Simulation summary

DFT-PBEsol gives Ir7Ru (space group Fm-3m) a unit cell volume of 447.6 Å³ and a number of atoms in the cell of 32.
rMS-RPBEl predicts that Ga3Hf (space group Fmmm) has a unit cell volume of 269.0 Å³ and a number of formula units Z of 4.
PET-MAD-S 1.6 (machine-learned potential) gives cubic BiNa3 a unit cell volume (16 atoms) of 438.0 Å³.
DFT-r2SCAN predicts that BrCl2Rb (space group R-3m) has a unit cell volume (hexagonal axes) of 368.6 Å³, a number of formula units Z of 3 and a volume per atom of 30.72 Å³.
r2SCAN+rVV10 gives Hg3S3Se (space group P-1) a unit cell volume (Z = 2) of 351.3 Å³ and a volume per atom of 25.09 Å³.
DFT-r2SCAN predicts that H2K2P (space group Cm) has a unit cell volume (Z = 4) of 460.0 Å³ and a volume per atom of 23.00 Å³.
DFT-r2SCAN gives As3GaSiZn (space group Cm) a unit cell volume of 263.2 Å³, a number of formula units Z of 2 and a volume per atom of 21.93 Å³.
DFT-r2SCAN gives MnScZn (space group P4_122) a unit cell volume (12 atoms) of 203.0 Å³.
optB88-vdW predicts that YRhAuCd (space group Pmmm) has a unit cell volume (Z = 1) of 78.46 Å³.
PET-OMat (a learned potential that was trained on PBE), at its own relaxed structure and not DFT's predicts that C15 Rh2Y has a unit cell volume of 429.1 Å³ and a number of atoms in the cell of 24.
DFT-r2SCAN gives BiF8K2 (space group C2/m) a unit cell volume of 402.2 Å³ and a number of atoms in the cell of 22.
DFT-PBEsol gives Al2Ga3N6Sc (space group P3m1) a unit cell volume of 138.4 Å³ and a number of formula units Z of 1.
DFT-PBEsol gives cubic O3PbTi a unit cell volume of 60.15 Å³ and a number of atoms in the cell of 5.
r2SCAN+U predicts that Ni13O14 (space group R-3) has a unit cell volume (hexagonal axes, Z = 3) of 755.7 Å³ and a volume per atom of 9.330 Å³.
PET-OMat-S (machine-learned potential) predicts that CuPt3Au3In3 (space group P3m1) has a unit cell volume (Z = 1) of 193.9 Å³.
DFT-r2SCAN gives La3Si4Sr3 (space group Amm2) a unit cell volume (20 atoms) of 595.2 Å³.
DFT-PBE predicts that AsSe5TiTl (space group P-1) has a unit cell volume of 494.4 Å³ and a number of formula units Z of 2.
DFT-r2SCAN gives Bi2RhTi8 (space group C2/m) a unit cell volume of 396.0 Å³, a number of atoms in the cell of 22 and a volume per atom of 18.00 Å³.
DFT (LDA) predicts that BaMg2Sb2 (space group P-3m1) has a unit cell volume (5 atoms) of 154.5 Å³.
rev-vdW-DF2 predicts that GeS2Se6Sn3 (space group Pm) has a unit cell volume of 301.4 Å³ and a number of atoms in the cell of 12.
r2SCAN+rVV10 gives Hg3Mo8Se16 (space group R3m) a unit cell volume (hexagonal axes, Z = 3) of 1806 Å³ and a volume per atom of 22.30 Å³.
PET-OMat-S (machine-learned potential) predicts that Ga6NPSb4 (space group Pmm2) has a unit cell volume of 295.5 Å³ and a number of formula units Z of 1.
r2SCAN+D3(BJ) gives LiOTl (space group C2/m) a unit cell volume of 190.8 Å³, a number of atoms in the cell of 12 and a volume per atom of 15.90 Å³.
DFT (LDA) gives BH5Na2 (space group Pmc2_1) a unit cell volume (16 atoms) of 167.4 Å³.
DFT-r2SCAN gives Al2Co3Ga (space group P4/mmm) a unit cell volume (6 atoms) of 68.88 Å³.
r2SCAN+U+rVV10 predicts that I5MnTi (space group P2/c) has a unit cell volume of 509.3 Å³ and a number of formula units Z of 2.
DFT-r2SCAN gives AgAu5Sb6 (space group C2/m) a unit cell volume of 559.2 Å³, a number of formula units Z of 2 and a volume per atom of 23.30 Å³.
DFT-PBEsol predicts that HgMg2Se4Zn (space group Cm) has a unit cell volume of 414.0 Å³ and a number of formula units Z of 2.
PET-OMAD-S (machine-learned potential) gives AgPd3Ta6 (space group Amm2) a unit cell volume of 331.7 Å³ and a number of formula units Z of 2.
DFT-HSE06 gives N5O2Ta2Y3 (space group I4/mmm) a unit cell volume of 316.0 Å³ and a number of atoms in the cell of 24.
r2SCAN+rVV10 gives Pd2AuGa (space group I4/mmm) a unit cell volume (Z = 2) of 121.2 Å³.
DFT-PBEsol gives Bi2InSn2Tl (space group Cm) a unit cell volume (Z = 8) of 1360 Å³.